DFT results

[r2SCANh] Ga2Se5 [Pnnm]: cell volume (14 atoms) = 363.0 Å³